La2Cu3O6 in Cmm2; r2SCAN+U+rVV10; unit cell volume: 634.0 Å³; number of formula units Z: 4
rhombohedral antimony in R-3m, rhombohedral; DFT (PBEsol); unit cell volume (hexagonal axes, 6 atoms): 178.8 Å³
monoclinic thallium copper selenide (TlCu3Se2) in C2/m, monoclinic; DFT (LDA); cell volume: 436.3 Å³; number of formula units Z: 4
trigonal indium hafnium telluride (InHfTe2) in P-3m1, trigonal; r2SCAN+rVV10; conventional cell volume: 117.5 Å³; number of atoms in the cell: 4
tetragonal Pt-Co-Pd-Ni compound PtCo2PdNi4 in P-4m2, tetragonal; DFT (PBEsol); cell volume V (8 atoms): 92.85 Å³
trigonal barium vanadium bismuth oxide (BaVBiO6) in P312, trigonal; DFT (r2SCAN); cell volume V (Z = 1): 140.9 Å³
cubic Ga-Zn compound Ga3Zn in Pm-3m, cubic; DFT (PBEsol); unit cell volume: 67.01 Å³; number of atoms in the cell: 4
cubic silver vanadium selenide (Ag3VSe4) in P-43m, cubic; r2SCAN+rVV10; volume of the unit cell (8 atoms): 225.4 Å³
NbMo2Si6 in C222; MS-B86bl; volume of the unit cell: 247.1 Å³; number of atoms in the cell: 18; volume per atom: 13.73 Å³
orthorhombic Li4Ba2AsP3 in Amm2, orthorhombic; DFT (r2SCAN); unit cell volume: 414.7 Å³; number of formula units Z: 2
Ba2ZrTiO6 in P4/mmm; SevenNet-l3i5 (machine-learned potential); unit cell volume: 142.5 Å³; number of atoms in the cell: 10
tetragonal Ag2ZnGeTe4 in I-4, tetragonal; SCAN+rVV10; cell volume V (16 atoms): 473.4 Å³; volume per atom: 29.59 Å³
BaPdH2 in R-3m; DFT (r2SCAN); volume of the unit cell (hexagonal axes, 12 atoms): 239.9 Å³
tetragonal rubidium manganese antimonide (RbMnSb) in P4/nmm, tetragonal; PBE+U; volume of the unit cell (Z = 2): 203.1 Å³
monoclinic terbium tin telluride (Tb5SnTe5) in C2/m, monoclinic; r2SCAN+rVV10; volume of the unit cell: 699.2 Å³; number of formula units Z: 2
rhombohedral NaLuPo2 in R-3m, rhombohedral; DFT (PBEsol); unit-cell volume (hexagonal axes, 12 atoms): 385.0 Å³
cubic perovskite RbHgF3; SevenNet-0 (machine-learned potential); conventional cell volume (5 atoms): 99.41 Å³; volume per atom: 19.88 Å³
monoclinic Al6N3As2Bi in Cm, monoclinic; DFT (r2SCAN); unit-cell volume (24 atoms): 409.0 Å³; volume per atom: 17.04 Å³
rhombohedral manganese silicide (Mn5Si) in R32, rhombohedral; DFT (r2SCAN) (remark: doubtful); unit cell volume (hexagonal axes): 249.9 Å³; number of formula units Z: 3; volume per atom: 13.89 Å³
monoclinic silver magnesium hafnium oxide (AgMg15Hf8O32) in Cm, monoclinic; DFT (r2SCAN); unit cell volume: 1440 Å³; number of formula units Z: 2
tetragonal CdMg4SSe4 in I-4m2, tetragonal; PET-OMat-S (machine-learned potential); unit cell volume: 533.8 Å³; number of formula units Z: 2
NiSnAs2 in R3m; PET-OMat-S (machine-learned potential); volume of the conventional unit cell (hexagonal axes, Z = 3): 280.8 Å³
monoclinic silver telluride (AgTe3) in C2, monoclinic; DFT (r2SCAN); unit-cell volume: 590.2 Å³; number of atoms in the cell: 16; volume per atom: 36.89 Å³
monoclinic TiPt3S3Te5 in Cm, monoclinic; rev-vdW-DF2; unit-cell volume (24 atoms): 563.2 Å³; volume per atom: 23.47 Å³
hexagonal thulium cobalt boride (TmCo3B2) in P6/mmm, hexagonal; DFT (r2SCAN); unit cell volume (Z = 1): 62.94 Å³; volume per atom: 10.49 Å³
Ti2Pd2Cu3 in C2/m; DFT (r2SCAN); volume of the conventional unit cell: 192.8 Å³; number of formula units Z: 2
hexagonal Pd-Bi compound PdBi in P6/mmm, hexagonal; DFT (PBE); unit-cell volume (Z = 3): 142.9 Å³; volume per atom: 23.82 Å³
rhombohedral BeZn4S4Se in R3m, rhombohedral; DFT (r2SCAN); unit-cell volume (hexagonal axes, 30 atoms): 575.6 Å³
La12Co6Ga in Im-3; DFT (r2SCAN); unit cell volume: 1042 Å³; number of atoms in the cell: 38
monoclinic calcium acetylide-III; vdW-DF3-opt1; cell volume V: 187.4 Å³; number of formula units Z: 4; volume per atom: 15.62 Å³
tetragonal Mo-Ru-Al compound Mo4Ru3Al in P4/mmm, tetragonal; AM05; unit-cell volume: 115.0 Å³; number of formula units Z: 1; volume per atom: 14.38 Å³
monoclinic Mg4SSe3 in Cc, monoclinic; DFT (PBEsol); cell volume V: 805.7 Å³; number of atoms in the cell: 32